Formula & Symmetry & Theory & Unit cell volume (hexagonal axes, 60 atoms) [Å³] \\
\hline
TaOs6Ir3 & R3m & r2SCAN meta-GGA & 861.6 \\